DFT results

RPBE run on L12 Cu3Pt finished: unit-cell volume = 53.67 Å³, number of formula units Z = 1